First-principles data

Formula  Symmetry  Method  Result
BiSbSeTe2  R3m  PET-OMAD-S+D3(BJ) (machine-learned potential)  cell volume V (hexagonal axes, 15 atoms) 433.5 Å³
RuAs4  P21/c  r2SCAN+rVV10  volume of the conventional unit cell 186.9 Å³; number of formula units Z 2
ordered GeTe0.5Se0.5  R-3m  r2SCAN meta-GGA  cell volume (hexagonal axes, 12 atoms) 292.6 Å³; volume per atom 24.38 Å³
TiNbCo3Al3  Pmm2  DFT (PBEsol)  cell volume (Z = 1) 107.4 Å³